First-principles data

formula, symmetry, functional, remark, result
LiMg2ScS4, P2/m, hybrid DFT (HSE06), -, calculated band gap 2.40 eV
CaCuSb, P63/mmc, PET-OMat-S (machine-learned potential), -, formation energy -0.66 eV per atom
ordered Mg0.8Hg0.2S0.2Te0.8, R3m, DFT (PBEsol), without LO-TO splitting, highest zone-center phonon frequency 354 cm⁻¹
PrCr2Si2C, P4/mmm, DFT (PBEsol), -, formation energy -0.48 eV per atom